I1 N3 Rb2 (P4/mbm, tetragonal)
functional: r²SCAN, of the electrons alone, at long wavelengths
double refraction: 0.122
optical refractive index: 1.673

Cs2Ti6O13 (C2/m)
functional: HSE06, of the electrons alone, at long wavelengths
double refraction: 0.139
optical refractive index: 2.121